LiMgPtSb [F-43m], (110) surface, 9.1 Å film by DFT (PBEsol) => surface energy per unit area 0.60 J/m2
Mn3NP [Cmcm] by hybrid DFT (HSE06) (remark: doubtful) => average volume per atom 14.1 Å³/atom
EuTl2 [P63/mmc] by DFT (r2SCAN) => imaginary part of the interband dielectric function at 0.5 eV 44, imaginary part of the interband dielectric function at 0.75 eV 29, imaginary part of the interband dielectric function at 1 eV 30, imaginary part of the interband dielectric function at 1.25 eV 32, imaginary part of the interband dielectric function at 1.5 eV 38, imaginary part of the interband dielectric function at 2 eV 36
Cs₃AmF₈ [I4/mmm, tetragonal] by DFT (r2SCAN) => electron occupation of the 2p subshell per fluorine atom 5.5, occupied F 2p band center relative to the valence band maximum -1.90 eV
C₄H₁₆N₁₀O₆Se [P-1, triclinic] by hybrid DFT (HSE06) => theoretical band gap Eg 4.41 eV
Ni₅PtSe₈ [F-43m, cubic] by DFT (r2SCAN) => Ni 3d projected DOS at the Fermi level (states/eV per Ni atom) 0.54, Pt 5d projected DOS at the Fermi level (states/eV per Pt atom) 0.40, Se 4p projected DOS at the Fermi level (states/eV per Se atom) 0.38
corundum-type indium sulfide by WC => lowest optical-branch frequency at the BZ center (negative for an imaginary mode) 58.16 1/cm
Fe2TlSe2 [I4/mmm], (100) surface, 5.4 Å film by hybrid DFT (HSE06) => net spin moment 1.40 Bohr magnetons per atom
Sc₃MnAl₃Si₂ [P-62m, hexagonal], (10-10) surface plane, thickness t = 17.1 Å by DFT (r2SCAN) (remark: not the ground state) => DOS near EF (about ±0.2 eV) 0.447 states/eV per atom, spin polarisation near the Fermi level -47.35 %, highest spin moment of any atom 2.967 μB
BaF₃ [Pmmn, orthorhombic] by DFT (r2SCAN) => n-type DOS effective mass 23 m_e, effective density of states for electrons at room temperature 2.7e+21 cm^-3, splitting between the lowest CB and the next like-spin CB 0.00 eV, effective mass of holes 4.4 m_e, m*_DOS,h 4.0 m_e, Nv at room temperature 2e+20 cm^-3
In₂BiSb [P-4m2, tetragonal] by r2SCAN+rVV10 => absorption cross section per unit volume of a small sphere in water from 400 to 700 nm 11 μm²/μm³, absorption cross section per unit volume of a small sphere in water from 700 to 1350 nm 3.4 μm²/μm³
NaNCO [R3m, rhombohedral], P = 2.5 GPa by DFT (r2SCAN) => a-axis length 3.436 angstrom, length of lattice vector c 15.03 angstrom, D_calc 2.108 g cm⁻³, avg. NN distance rNN 1.490 angstrom, shortest O–neighbor distance in the first coordination shell 1.224 angstrom, maximum first-shell bond length around oxygen 1.224 angstrom; vs expt.: NaNCO (F5_1 type, R3m) at ambient pressure: density 1.937 g/cm³; NaNCO (R3m) at ambient pressure: a = 3.576, c = 15.1 Å